Ag6ZnSb [P-1] | r²SCAN | mean imaginary part of the interband dielectric function from 800 to 2500 nm: 41